First-principles data

When CuS (space group P63mc) is calculated with WC (remark: doubtful: it includes the strain energy of another functional's geometry), the ΔE relative to C2/m is -44.28 meV per atom.